DFT results

Task: estimate the r²SCAN+U result for Cs2CrTiCl6 (C2/m).
Answer: volume of the unit cell (Z = 2) 576.4 Å³

Q: What does BEEF-vdW give for BaPd5 (P6/mmm)?
A: The unit cell volume (6 atoms) is 123.0 Å³.

Q: What does SCAN+rVV10 give for VSTe (I2_12_12_1)?
A: The volume of the conventional unit cell (12 atoms) is 328.7 Å³.

Task: estimate the Stillinger-Weber (force field) result for HgS (Cmc2_1).
Answer: conventional cell volume 201.0 Å³, number of atoms in the cell 8 and volume per atom 25.13 Å³